Tl₂Cu₂CrSe₄ [C2/m]
functional: r²SCAN
E_hull: 21 meV/atom
cohesive energy: 3.32 eV per atom
electronic density of states at the Fermi level N(EF): 0.36 per eV per atom
bare electronic specific heat coefficient γ: 7.65 mJ/(mol K²)
ρ: 7.47 g cm⁻³
ΔHf (incl. SOC): -0.446 eV per atom

TiRh₂Sn₂ [Pmmn]
functional: r²SCAN
E_hull: 21 meV/atom
cohesive energy: 5.05 eV per atom
electronic density of states at the Fermi level N(EF): 0.39 per eV per atom
bare electronic specific heat coefficient γ: 4.60 mJ/(mol K²)
ρ: 8.87 g cm⁻³
ΔHf (incl. SOC): -0.625 eV per atom

ordered Cd₀.₅Hg₀.₅O [R-3m]
functional: GGA-PBEsol
absolute entropy at 298.15 K: 61.84 J/(mol K)

V₅PdPt₄ [P4/mmm]
functional: r²SCAN
E_hull: 52 meV/atom
cohesive energy: 5.57 eV per atom
electronic density of states at the Fermi level N(EF): 0.74 per eV per atom
bare electronic specific heat coefficient γ: 17.5 mJ/(mol K²)
ρ: 13.34 g cm⁻³
ΔHf (incl. SOC): -0.550 eV per atom

Sc₃CuGa₂ [P-3m1]
functional: r²SCAN
E_hull: 32 meV/atom
cohesive energy: 4.15 eV per atom
electronic density of states at the Fermi level N(EF): 0.56 per eV per atom
bare electronic specific heat coefficient γ: 7.98 mJ/(mol K²)
ρ: 5.15 g cm⁻³

cobalt carbonate (CoCO3) [R-3c]
functional: r2SCAN+U
vibrational entropy S_vib at T = 50 K: 2.5 J/(mol K)
vibrational entropy S_vib at T = 100 K: 15.0 J/(mol K)
vibrational entropy S_vib at T = 200 K: 46.5 J/(mol K)
vibrational entropy S_vib at T = 298 K: 73.5 J/(mol K)
vibrational entropy S_vib at T = 600 K: 137.0 J/(mol K)
vibrational entropy S_vib at T = 1000 K: 192.5 J/(mol K)
experiment: standard entropy = 21.2 cal/(mol K) (MgCO3 type, 298 K)

Tm6ReO12 [R-3]
functional: r²SCAN
vibrational entropy S_vib at T = 50 K: 36 J/(mol K)
vibrational entropy S_vib at T = 100 K: 118 J/(mol K)
vibrational entropy S_vib at T = 200 K: 281 J/(mol K)
vibrational entropy S_vib at T = 298 K: 418 J/(mol K)
vibrational entropy S_vib at T = 600 K: 707 J/(mol K)
vibrational entropy S_vib at T = 1000 K: 940 J/(mol K)

Co₂HfSi₂ [I4/mmm]
functional: PBEsol+DMFT
γ: 7.370 mJ/(mol K²)

Ba₃Mg₇In₄ [C2/m]
functional: r²SCAN
E_hull: 33 meV/atom
cohesive energy: 2.29 eV per atom
electronic density of states at the Fermi level N(EF): 0.53 per eV per atom
bare electronic specific heat coefficient γ: 17.4 mJ/(mol K²)
ρ: 4.16 g cm⁻³

olivine manganese orthogermanate (Mn2GeO4)
functional: r2SCAN+U
vibrational entropy S_vib at T = 50 K: 8.4 J/(mol K)
vibrational entropy S_vib at T = 100 K: 35.7 J/(mol K)
vibrational entropy S_vib at T = 200 K: 95.2 J/(mol K)
vibrational entropy S_vib at T = 298 K: 144.9 J/(mol K)
vibrational entropy S_vib at T = 600 K: 250.6 J/(mol K)
vibrational entropy S_vib at T = 1000 K: 335.3 J/(mol K)

YPd3As2 [P-3m1]
functional: r²SCAN
E_hull: 80 meV/atom
cohesive energy: 4.47 eV per atom
electronic density of states at the Fermi level N(EF): 0.49 per eV per atom
bare electronic specific heat coefficient γ: 6.84 mJ/(mol K²)
ρ: 8.81 g cm⁻³

CaLaPd₂As₂ [P-3m1]
functional: r²SCAN
E_hull: 0.0 meV/atom
cohesive energy: 4.57 eV per atom
electronic density of states at the Fermi level N(EF): 0.24 per eV per atom
bare electronic specific heat coefficient γ: 3.36 mJ/(mol K²)
ρ: 6.85 g cm⁻³